Compound	Symmetry	Theory	Result
Ag$_3$Cr$_2$O$_{13}$Ti$_4$	C2/m	PBE+U	conventional cell volume 524.0 Å³; number of atoms in the cell 44
CuRuTiW	P4mm	PET-OMat-S (machine-learned potential)	conventional cell volume (4 atoms) 57.68 Å³
Ac	Fm-3m	DFT-PBEsol	conventional cell volume (4 atoms) 169.0 Å³
Heusler Co$_2$FeGe	Fm$\bar{3}$m	PBE+D3	conventional cell volume 183.0 Å³; number of atoms in the cell 16